First-principles data

When Ba4Sn2Bi5 (space group P2/m) is calculated with DFT (r2SCAN), the mean ε2 of the transitions between bands from 800 to 2500 nm is 24.0, the mean absorption of a small sphere in water from 700 to 1350 nm is 7.0 μm² per μm³ and the mean absorption of a small sphere in water from 400 to 700 nm is 17.1 μm² per μm³.
When a tetragonal NbP(103) contact to cubic CaS(100), fit 2 is calculated with r²SCAN+rVV10 with HSE06 band edges (remark: this method failed a lab check: a barrier's change between two metals on one substrate), the electron barrier is 1.70 eV and the hole barrier is 1.69 eV.